Crystal  Space group  Functional  400–700 nm absorption cross section per volume of a sphere in water in the small-particle limit [μm²/μm³]  700–1350 nm absorption cross section per volume of a sphere in water in the small-particle limit [μm²/μm³]
Ga2PtNiLa  P4/nmm  r2SCAN  20  5.8
CuRhNiNb  I-4m2  r2SCAN  9.2  3.3
Ca3Cu2Sb3  Cmcm  r2SCAN  10  5.4
Pd12Mg3Te  P4/mmm  r2SCAN  16  4.7
SnInNi3S2  R-3m  r2SCAN  16  8.1
TlAuNa4  Fmmm  r2SCAN  33  5.4
Zn4CuBa  C2/m  r2SCAN  16  4.5
Pd5Ge  C2/m  r2SCAN  19  4.6
Pd4In3Al  P4/mmm  r2SCAN  29  3.7
Ag4GeSb3Te8  R-3m  r2SCAN+rVV10  6.2  2.1
Lu3TlN  Pm-3m  r2SCAN  13  1.9
Y2Ir3AuGa4  P-4m2  r2SCAN  19  5.4
Pt2Ru  I4/mmm  r2SCAN  8.2  1.8
Nb7Ta3  C2/m  r2SCAN  14  4.5
ZrHfO  P3m1  r2SCAN  17  4.9
Ti4GaC2Bi  P-6m2  r2SCAN  15  5.4
AlTi  Cmcm  r2SCAN  15  6.3
MgRhAl11  C2/m  r2SCAN  6.8  1.8
CaPd2AsP  I4/mmm  r2SCAN  27  6.0
SnAlLa  I4_1md  r2SCAN  14  6.1
PdFe  P4/nmm  r2SCAN  16  4.7
Rh2CaB2N  I4/mmm  r2SCAN  19  6.2
Pd8SiAs2  C2/m  r2SCAN  18  5.2
Sn2Ni6P  P-62m  r2SCAN  18  3.4